First-principles data

When barium nickelate (space group P6_3mc) (uniaxial strain ∥ [1-100]: +1.6%) is calculated with r2SCAN (remark: doubtful), the lowest Γ-point phonon frequency excluding acoustic modes (imaginary reported as negative) is 29.49 cm⁻¹, the average high-frequency dielectric constant is 5.520 and the static refractive index n(0) averaged over directions is 2.349.

We ran r2SCAN on Mg3WN4 (space group Pmn21) and found that its spontaneous polarisation is 114 μC/cm2, its switching energy barrier ΔE (upper limit) is 75.3 meV/atom, its polar double-well depth (upper bound) is 75.3 meV/atom, its upper limit of the intrinsic coercive field is 24.5 MV/cm and its energy of the nonpolar reference structure relative to the polar phase is 75.3 meV/atom.

In the lab, CaSiO3 (triclinic, P-1) shows a formation enthalpy of -1635 kJ/mol. We ran r2SCAN on calcium metasilicate (space group Imma) and found that its formation energy from the elements is -3.1 eV/atom.

When Ir substituting for Sr in rock-salt SrO (space group Fm-3m) (1 in 27) is calculated with r2SCAN+D3(BJ)-ATM, the total spin moment ms of the cell is 1 μ_B and the largest single-site spin moment (m_max) is 0.828 μ_B.

In experiments on Nb3Ge (Pm-3n), a = 5.174 Å (β-W, arc-melted, annealed). When A15 niobium-germanium (space group Pm-3n) is calculated with rVV10, the cell length a is 5.199 Å.

When La2Pt3Sn5 (space group Cmc21) is calculated with r2SCAN, the formation energy from the elements is -0.9 eV/atom.

We ran r2SCAN+rVV10 on C3H6BiI2NS2 (space group C2/c) and found that its pressure derivative of the band gap is -68.1 meV/GPa, its calculated band gap volume deformation potential is 0.72 eV, its calculated direct-gap volume deformation potential aV is 0.68 eV and its K is 10.5 GPa.

When CoIr5Nb2 (space group Amm2) is calculated with r2SCAN, the calculated band gap including spin-orbit coupling is 0.00 eV.

We ran r2SCAN on AuGe2La2Pd (space group P-6m2) and found that its bare intraband plasma frequency ħω_p is 3.07 eV, its minimum principal-axis bare plasma energy ħω_p,min is 0.86 eV, its lowest-energy plasmon is 12.56 eV, its plasmonic figure of merit −ε′/ε″ at 633 nm is 0.37, its solar absorptance αs (opaque) is 47 % and its daylight transmittance of a 10 nm film is 49 %.

When a nitrogen-for-oxygen substitution in a-Al2HfO5 (average over sites) is calculated with HSE06 (remark: this method failed its lab check; a learned potential made the glass), the (+/0) charge transition level above the VBM is 1.67 eV, the (+/0) charge transition level below the CBM is 4.06 eV, the (0/-) charge transition level above the VBM is 2.13 eV, the (0/-) charge transition level below the CBM is 3.60 eV, the (+/-) charge transition level above the VBM is 1.90 eV and the (+/-) charge transition level below the CBM is 3.83 eV.

We ran SOGGA on ordered In0.5Ga0.5As0.25P0.75 (space group R3m) and found that its lowest Γ-point phonon frequency excluding acoustic modes (imaginary reported as negative) is 38.47 cm⁻¹.

When Sr6Ni5O15 (space group R32) is calculated with r2SCAN+U and HSE06, the low-frequency dielectric constant is 16.

We ran PBEsol+D3(BJ)-ATM on γ-CuTi (shear strain of +1.5% between the [001] and [100] directions) and found that its density of states within about 0.2 eV of the Fermi energy is 0.580 states/eV per atom, its avg. Fermi velocity vF is 4.033 10⁵ m/s, its strain energy per atom is 1.015 meV/atom and its τ is 1.617 GPa.

When Br2ClRbSn (space group I4/mcm) is calculated with r2SCAN+rVV10, the minimum tin–chlorine bond distance d_min is 2.78 Å, the minimum tin–bromine bond distance d_min is 2.92 Å and the minimum rubidium–bromine bond distance d_min is 3.49 Å.

When Ag2Br8NaSb (space group P2/m) is calculated with r2SCAN+rVV10, the Fermi-level DOS projected onto Ag 4d orbitals (per eV per Ag atom) is 0.59, the Fermi-level DOS projected onto Sb 5s orbitals (per eV per Sb atom) is 0.47, the Fermi-level DOS projected onto Sb 5p orbitals (per eV per Sb atom) is 0.024 and the Fermi-level DOS projected onto Br 4p orbitals (per eV per Br atom) is 0.54.

We ran r2SCAN+rVV10 shifted to the HSE06 gap on Br6In3Y (space group P2_1/c) and found that its 589 nm refractive index for polarization 46° off the c-axis is 2.26, its refractive index at 589 nm for light polarized at 17° to a is 2.30 and its refractive index along the b axis at 589 nm is 2.32.

When GaInSSe2 (space group Cc) is calculated with DSH, the calculated band gap is 3.2 eV.

We ran r2SCAN-L on Pt2SSe5W (space group P3m1) (remark: doubtful: it includes the strain energy of another functional's geometry) and found that its formation energy from the elements is -0.3 eV/atom.

We ran G0W0+BSE on bcc sulfur hexafluoride (6 GPa) and found that its lowest direct exciton binding energy is 4.100 eV, its lowest optically allowed excitonic transition energy is 11.06 eV and its BSE refractive index at 589 nm is 1.372.

When CsCu3Gd2S5 (space group Cmcm) is calculated with r2SCAN, the formation energy from the elements is -1.4 eV/atom.

When HfNiSi3 (space group Cmmm) is calculated with r2SCAN, the principal component of the electric field gradient at the hafnium site is -3.50 ×10²¹ V/m², the electric field gradient asymmetry η at the hafnium nucleus is 0.20, the abs(CQ) for Hf is 286 MHz, the highest nuclear quadrupole resonance frequency of hafnium is 60.9 MHz, the principal component of the electric field gradient at the nickel site is 1.28 ×10²¹ V/m² and the electric field gradient asymmetry η at the nickel nucleus is 0.19.

We ran r2SCAN on a defect pair of a fluorine-for-oxygen substitution and a silicon-for-gallium substitution in IGZO (space group P2/m) (atomically ordered alloy) and found that its binding energy of the complex for (F(O)–Si(Ga)) (q = +2) formed from F(O) (q = +1) + Si(Ga) (q = +1) (positive = bound) is -0.30 eV.

We ran HSE06 on AlAuS2 (space group Cmme) and found that its calculated Eg (1L) is 4.08 eV.

We ran r2SCAN on Co9MoTa2 (space group P4/mmm) and found that its Drude plasma energy ħΩ_p is 3.41 eV, its vF,rms is 3.24 ×10⁵ m/s, its ρ·λ is 16.4 ×10⁻¹⁶ Ω m², its minimum unscreened plasma frequency is 3.00 eV, its largest principal value of ωp is 3.60 eV and its product of resistivity and electron mean free path along the most favourable axis is 14.4 ×10⁻¹⁶ Ω m².